First-principles data

Q: What does PBE+D3 give for SiS2 in P63/mmc?
A: The unit-cell volume is 109.0 Å³, the number of atoms in the cell is 6 and the volume per atom is 18.16 Å³.

Q: What does PBE+rVV10L give for hcp rhenium in #194?
A: The unit-cell volume is 29.72 Å³ and the number of atoms in the cell is 2.

Q: What does GGA-PBE give for Na₈TeSeO₁₀ in #1?
A: The unit-cell volume is 249.7 Å³, the number of atoms in the cell is 20 and the volume per atom is 12.48 Å³.

Task: estimate the r²SCAN result for Ca4Ga2Sn5 in P2/m.
Answer: unit-cell volume (11 atoms) 303.9 Å³

Task: estimate the MACE-MPA-0 (machine-learned potential) result for RuCoZr₂Hf₂Si₄ in #8.
Answer: unit-cell volume 324.9 Å³, number of atoms in the cell 20 and volume per atom 16.25 Å³

Q: What does r²SCAN give for AlZn₂Mg₂ in #127?
A: The unit-cell volume is 180.8 Å³, the number of atoms in the cell is 10 and the volume per atom is 18.08 Å³.

Task: estimate the r2SCAN+rVV10 result for ZrRb₂S₄ in #61.
Answer: unit-cell volume (56 atoms) 1549 Å³

Task: estimate the r²SCAN result for hcp magnesium metal.
Answer: unit-cell volume (2 atoms) 44.86 Å³

Task: estimate the GGA-PBE result for V₃Al₃N₈ in #174.
Answer: unit-cell volume (Z = 1) 178.5 Å³

Task: estimate the r2SCAN+SOC result for Nb₃P₂ in #127.
Answer: unit-cell volume 154.5 Å³, number of formula units Z 2 and volume per atom 15.45 Å³

Q: What does r2SCAN+U give for PtNiBa₂O₆ in #164?
A: The unit-cell volume is 143.0 Å³ and the number of atoms in the cell is 10.

Q: What does r²SCAN give for HgPb₂ZnS₄ in #111?
A: The unit-cell volume is 227.6 Å³, the number of formula units Z is 1 and the volume per atom is 28.45 Å³.